r2SCAN gives KSbO₂ (C2/c, #15) a main component V_zz of the EFG tensor at K of -2.98 ×10²¹ V/m², a K-site field-gradient asymmetry parameter of 0.18, a magnitude of e²qQ/h at the K site of 4.34 MHz, a highest zero-field quadrupole resonance frequency of the K nuclei of 2.18 MHz, a main component V_zz of the EFG tensor at Sb of -38.6 ×10²¹ V/m² and a Sb-site field-gradient asymmetry parameter of 0.58. r²SCAN+U predicts that GaCo₂YSr₂O₇ (Ima2, #46) has a per-atom electron population of the occupied Ga(4p) states of 0.8, a normalized first moment of the occupied Ga 4p projected density of states about the VBM of -4.54 eV, a per-atom electron population of the occupied O(2p) states of 5.2 and a normalized first moment of the occupied O 2p projected density of states about the VBM of -3.31 eV. HSE06 predicts that Pt₂Mn (Immm, #71) (remark: not the ground state) has a magnetization M of 1.58 μB per atom. r2SCAN gives F as an interstitial at the interface of PtSi(001) on Si(001) (0.84×10¹⁴ per cm²) (remark: another sort of site lies lower; the Fermi level reaches a band edge; an idealized interface; this method failed its lab check) an electron Schottky barrier height shift, doped minus undoped of -0.03 eV. r²SCAN's bands fitted to HSE06's (with spin-orbit coupling) gives Ga₃In₄N₇ (P3₁, #144) (temperature: 600, bands: hse06, carriers: holes, doping: 19) an energy gap E_g of the band structure used, at the HSE06+SOC level of 1.32 eV. HSE06 predicts that CoNi12Li3 (P4/mmm) has a magnetization M of 0.63 μB per atom. r2SCAN gives Co₃Nb₃C (Fd-3m, #227) a magnetization M of 0.63 μB per atom. DSH gives Mg3ZnTe4 (I-42m) a calculated minimum direct energy gap of 3.408 eV. r²SCAN+rVV10 gives C₂₀H₃₈N₂O₈ (P-1, #2) a bandgap pressure coefficient α_P of -65.8 meV/GPa, a calculated bandgap volume deformation potential α_V of 0.84 eV, a calculated logarithmic volume derivative of the minimum direct bandgap of 0.76 eV and a K of 12.7 GPa. HSE06+SOC gives electrons in C4H14F5InN2 (Ibam) a thermopower S with 1e+18 carriers/cm³ at 600 K of -638 μV/K, a thermopower S with 1e+19 carriers/cm³ at 600 K of -440 μV/K, a thermopower S with 1e+20 carriers/cm³ at 600 K of -246 μV/K and a thermopower S with 1e+21 carriers/cm³ at 600 K of -80 μV/K. r2SCAN gives Fe3Co2 (I4/mmm) a magnetization M of 2.47 μB per atom. r2SCAN predicts that neutral V_{Tc} in Be₁₆MnTc₂ (R3m, #160) (3a site (0, 0, 0.33), Tc-rich conditions) has an E_form of 2.66 eV. r²SCAN+rVV10 predicts that trigonal GeO₂ (10-10)/orthorhombic PdF₄ (100) has a shortest interfacial contact distance of 1.70 Å. r2SCAN predicts that the (101) surface of Au₄ZrSc₅ (P4/mmm, #123) (film thickness 9.8 Å) has a mean distance to the closest neighbouring atom of 2.845 Å, a film thickness t from the outermost nuclear positions of 8.981 Å and a shortest nearest-neighbor distance of 2.766 Å. r2SCAN gives the (101) surface of InIr₂Nb₂Sb (I-42d, #122) (top layer Ir, then NbSb, from the bulk band edges) a surface EA of 3.85 eV. LDA predicts that ZrTa₄ (P-1, #2) has a calculated band gap E_g of 0.00 eV. r²SCAN+rVV10 gives F-43m InP(111)B on P-3m1 Ge2Sb2Te5(0001) a work of interfacial separation of 0.41 J/m^2, a shortest interfacial contact distance of 3.16 Å and an interface dipole Δ of 0.38 eV. PET-OMat-S (machine-learned potential) predicts that Al₂InPSb₂ (Cm, #8) has a volume of 28.5 Å3/atom. PET-OMat-S (machine-learned potential) gives WTa₂Si₃C₆ (P3m1, #156) a B_0 of 204 GPa. r2SCAN gives the (310) surface of Sn₇Co₃ (Im-3m, #229) (spin-restricted) a vacuum work function of 4.32 eV. r2SCAN gives Ga₃Ni₂Eu (Cmcm, #63) a main component V_zz of the EFG tensor at Eu of -11.0 ×10²¹ V/m², a Eu-site field-gradient asymmetry parameter of 0.40, a magnitude of e²qQ/h at the Eu site of 240 MHz, a highest zero-field quadrupole resonance frequency of the Eu nuclei of 70.0 MHz, a main component V_zz of the EFG tensor at Ni of 1.70 ×10²¹ V/m² and a Ni-site field-gradient asymmetry parameter of 0.72. SevenNet-l3i5 (machine-learned potential) gives Hg₆Mg₂Sr (Immm, #71) a volume of 26.0 Å3/atom. r2SCAN gives AlY₅ (Cmmm, #65) a magnetization M of 0.00 μB per atom. HSE06 gives the B_{Ga}–Ga_{As} center in GaAs (remark: B_Ga–Ga_As can rearrange into a lower defect) a (+1/0) thermodynamic transition level above the valence band edge of 0.18 eV, a donor ionization energy (+1/0) of 1.17 eV, an acceptor ionization energy (0/-1) of 0.53 eV and a (0/-1) thermodynamic transition level below the conduction band edge of 0.82 eV. r2SCAN gives Sn₃Ru₄Sc (I4/mmm, #139) a wavelength at the reflectance minimum of 410 nm and a dip reflectivity R_dip of 42 %. HSE06 gives Na2NiCoF6 (P21/c) a maximum absolute site-projected moment within Co spheres of 2.65 μ_B and a maximum absolute site-projected moment within Ni spheres of 1.75 μ_B. HSE06 gives C2H5O6P (P21/c) a calculated min. direct gap of 7.08 eV and a calculated E_g^SOC of 7.08 eV. PBEsol predicts that a neutral N interstitial in CaRu6P4 (P-6m2) (33-atom cell) has a mean density of states in a window of roughly ±0.4 eV centred on E_F of 0.563 states/eV per atom. r²SCAN+rVV10 predicts that silicon zirconium oxynitride glass (Zr/(Si+Zr) = 0.08, N/(N+O) = 0.17) (remark: a learned potential made the glass) has a phonon heat capacity C_v(100 K) in the harmonic approximation of 0.225 kJ/(kg K), a phonon heat capacity C_v(150 K) in the harmonic approximation of 0.367 kJ/(kg K), a phonon heat capacity C_v(200 K) in the harmonic approximation of 0.489 kJ/(kg K), a phonon heat capacity C_v(250 K) in the harmonic approximation of 0.592 kJ/(kg K), a phonon heat capacity C_v(300 K) in the harmonic approximation of 0.679 kJ/(kg K) and a phonon heat capacity C_v(400 K) in the harmonic approximation of 0.810 kJ/(kg K). r2SCAN predicts that Co₂ErB₂ (I4/mmm, #139) has a formation energy from the elements of -0.55 eV per atom. r²SCAN+rVV10 predicts that TiAgKTe₃ (P2₁/m, #11) has a density of states at the Fermi level with spin-orbit coupling of 0.05 per eV per atom. r2SCAN gives CaLa2NiPt8 (R-3m) a formation energy from the elements of -0.85 eV per atom.